DFT results

FeRh4Zn2Ga in P4/mmm by DFT-r2SCAN -> magnetisation 0.50 T, spin polarisation at Fermi level 14 %
Sc3NbCo4 in I4/mmm by DFT-r2SCAN -> magnetisation 0.23 T, spin polarisation at Fermi level 57 %
Zr2Ni17 in R-3m by DFT-r2SCAN -> magnetisation 0.38 T, spin polarisation at Fermi level -63 %
FeNbN in P4/nmm by DFT-r2SCAN -> magnetisation 0.76 T, spin polarisation at Fermi level -47 %
Zr3CoIr2Ga2Al in Amm2 by DFT-r2SCAN -> magnetisation 0.058 T, spin polarisation at Fermi level 4 %
Ruddlesden-Popper Sr2CoO4 by DFT-r2SCAN -> magnetisation 0.26 T
Ag6SbF12 in R-3 by DFT-r2SCAN -> magnetisation 0.039 T, spin polarisation at Fermi level -91 %
Li4SrCu3F12 in Im-3 by DFT-r2SCAN -> magnetisation 0.17 T
La2CoAgGa in P21/m by DFT-r2SCAN -> magnetisation 0.076 T, spin polarisation at Fermi level 2 %
Co7Pd in Fm-3m by DFT-r2SCAN -> magnetisation 1.74 T, spin polarisation at Fermi level -66 %
Li4Ni3Fe(PO4)4 in Pm by r2SCAN+U -> magnetisation 0.084 T
Li2UCl6 in P-31c by r2SCAN+rVV10 -> magnetisation 0.11 T
AlRhO2 in P63/mmc by DFT-r2SCAN -> magnetisation 0.10 T, spin polarisation at Fermi level -58 %
CrIrF6 in R-3 by r2SCAN+U -> magnetisation 0.37 T
Rb3Cr(O2)4 in I-42m by DFT-r2SCAN -> magnetisation 0.061 T
Fr2CaZn3F12 in R-3m by DFT-r2SCAN -> magnetisation 0.079 T, spin polarisation at Fermi level -100 %
Ba6Co2ON6 in R-3 by DFT-r2SCAN -> magnetisation 0.22 T, spin polarisation at Fermi level 97 %
Pd13Au3 in Amm2 by DFT-r2SCAN -> magnetisation 0.19 T, spin polarisation at Fermi level -61 %
KSrCrCl6 in P-31c by r2SCAN+U+rVV10 -> magnetisation 0.14 T
La2Rh in R-3m by DFT-r2SCAN -> magnetisation 0.050 T, spin polarisation at Fermi level -2 %
K2Pd3US6 in Fmmm by DFT-r2SCAN -> magnetisation 0.080 T
Ni11Ge2Te4 in P4mm by r2SCAN+rVV10 -> magnetisation 0.018 T, spin polarisation at Fermi level -2 %
K3Ce3PuS8 in R-3m by r2SCAN+rVV10 -> magnetisation 0.19 T, spin polarisation at Fermi level 100 %
Cr2SnGeO8 in C2/m by r2SCAN+U -> magnetisation 0.38 T
Pb7Fe7F34 in P-1 by r2SCAN+U -> magnetisation 0.10 T
Rb4NaCe3O8 in R-3m by r2SCAN+U -> magnetisation 0.040 T, spin polarisation at Fermi level 100 %
Ba6As3O in Cmc21 by r2SCAN+rVV10 -> magnetisation 0.027 T, spin polarisation at Fermi level 71 %
Fe8GaGe2 in Immm by DFT-r2SCAN -> magnetisation 1.66 T, spin polarisation at Fermi level -10 %
CoTc2O8 in P-3m1 by r2SCAN+U+rVV10 -> magnetisation 0.21 T
CuOsF6 in R-3 by DFT-r2SCAN -> magnetisation 0.34 T
LaTi4(PO4)6 in P1 by r2SCAN+U -> magnetisation 0.026 T
C20H16CoN6O10 in P-1 by r2SCAN+rVV10 -> magnetisation 0.071 T